DFT results

At the HSE level, SrNi in P63/mmc shows an elastic constant C44 of 19.39 GPa, a ν_VRH of 0.288, an aggregate compressional wave velocity VP of 3.745 km s⁻¹, an isotropic aggregate VS of 2.044 km s⁻¹ and a Debye temperature (elastic) of 231.7 K.
According to PET-MAD-S 1.6+D3(BJ) (machine-learned potential), rhombohedral Ga3Al4As7 in R3m, No. 160 has an elastic constant C44 of 35.31 GPa, a ν_VRH of 0.256, an empirical Vickers hardness estimate of 6.091 GPa, an aggregate compressional wave velocity VP of 5.266 km s⁻¹, an isotropic aggregate VS of 3.017 km s⁻¹ and a Debye temperature (elastic) of 353.3 K.
At the SevenNet-0 (machine-learned potential) level, tetragonal TaWMo3 in I4mm, No. 107 shows an elastic constant C44 of 14.80 GPa and a ν_VRH of 0.451.
According to GGA-PBEsol, tetragonal Ta2AuAl in P4mm, No. 99 has an elastic constant C44 of 75.71 GPa.